DFT results

1. C₈H₁₀N₂O₆ (P1), at 1.5 GPa: DD-RSH-CAM theoretical lowest direct bandgap 7.064 eV
2. LaTeF (P6̄m2): r2SCAN0 theoretical lowest direct bandgap 2.315 eV
3. tungsten trioxide (Pbcn), +1% uniaxial strain along [100]: DFT (LDA) theoretical lowest direct bandgap 1.520 eV; vs experimental value: unstrained WO3 (P21/c): smallest direct gap 3.5 eV (direct optical gap, photoelectrochemical)
4. K₂ScAlF₄Cl₄ (I4/mmm): DFT-HSE06 theoretical lowest direct bandgap 6.119 eV
5. YCoSn (Pnma): DFT-HSE06 (remark: doubtful) theoretical lowest direct bandgap 0.586 eV
6. XeF₃ (P2₁/c): rSCAN theoretical lowest direct bandgap 3.587 eV
7. CsRbKSb (F4̄3m): DFT-HSE06 theoretical lowest direct bandgap 1.531 eV
8. C₆H₁₆ClIN₂Zn (C2/c): HSE06+D3(BJ) theoretical lowest direct bandgap 5.950 eV